Simulation summary

CaIr4B4 [P42/n]
functional: GGA-PBEsol
unit cell volume (Z = 2): 225.9 Å³
volume per atom: 12.55 Å³

Ti<sub>7</sub>Pt<sub>15</sub>Ni<sub>6</sub> [P-3m1]
functional: GGA-PBE
unit cell volume (Z = 1): 404.3 Å³

CsCuNiF<sub>5</sub> [Imma]
functional: r²SCAN+U
unit cell volume: 495.4 Å³
number of atoms in the cell: 32

Ba4SiGe [R-3m]
functional: PET-MAD-S 1.6 (machine-learned potential)
unit cell volume (hexagonal axes): 764.7 Å³
number of formula units Z: 3

Nb<sub>5</sub>Co<sub>3</sub> [P4/mmm]
functional: r²SCAN
unit cell volume: 248.3 Å³
number of formula units Z: 2

BaNi4InO7 [F-43m]
functional: MACE-MPA-0 (machine-learned potential)
unit cell volume (Z = 4): 694.7 Å³

Pt3HfS8 [P-3m1]
functional: r²SCAN+rVV10
unit cell volume: 240.2 Å³
number of formula units Z: 1

RbNbO3 [I4/m]
functional: r²SCAN
unit cell volume (40 atoms): 1176 Å³
volume per atom: 29.40 Å³

Pb<sub>2</sub>HgSSe<sub>2</sub> [Cmc2<sub>1</sub>]
functional: DFT-LDA
unit cell volume: 625.3 Å³
number of formula units Z: 4

antifluorite Na<sub>2</sub>Se [Fm-3m]
functional: GGA-PBEsol
unit cell volume: 311.4 Å³
number of formula units Z: 4
volume per atom: 25.95 Å³

ZrTi2VSi4 [Pmm2]
functional: GGA-PBEsol
unit cell volume: 120.2 Å³
number of formula units Z: 1

barium nickel oxide BaNiO₂ [Cmcm, no. 63]
functional: r²SCAN
unit cell volume: 250.8 Å³
number of atoms in the cell: 16

AlGaS<sub>2</sub>Te [Imm2]
functional: PET-MAD-S 1.6 (machine-learned potential)
unit cell volume (20 atoms): 516.7 Å³

ZrNiSi<sub>3</sub> [P2/m]
functional: GGA-PBEsol
unit cell volume (10 atoms): 147.6 Å³

HfCrC2 [P4/mmm]
functional: GGA-PBE
remark: not the ground state; doubtful: the cell isn't fully relaxed
unit cell volume: 43.48 Å³
number of formula units Z: 1

CsLiSnTe<sub>2</sub> [C2/m]
functional: r²SCAN+rVV10
unit cell volume: 781.2 Å³
number of atoms in the cell: 20